Computed values

When CsBiMgI6 (P312) is calculated with r2SCAN+rVV10, the quadrupole coupling size (Bi) is 14.7 MHz, the highest NQR line (Bi) is 2.45 MHz, the field gradient Vzz (Mg) is -0.09 ×10²¹ V/m², the field gradient's asymmetry (Mg) is 0.00, the quadrupole coupling size (Mg) is 0.435 MHz and the highest NQR line (Mg) is 0.130 MHz.
We ran r2SCAN+rVV10 with HSE06 band edges on a N dopant on an As site (N_As) in Ba3As14 (P21/c) (site 4e at 0.39 0.56 0.82, in the growth that favours it most) (remark: further charges may be stable) and found that its formation energy with Fermi level at valence band top (charge 0) is 1.79 eV.
We ran DFT (r2SCAN) on BaCu(PO4)Cl (P212121) and found that its electron mass (along a) is 6.6 m_e.
We ran DFT (r2SCAN) on Co2Pd3 (R-3m) and found that its absorption of a small sphere in water (400 to 700 nm) is 14 μm²/μm³ and its absorption of a small sphere in water (700 to 1350 nm) is 2.8 μm²/μm³.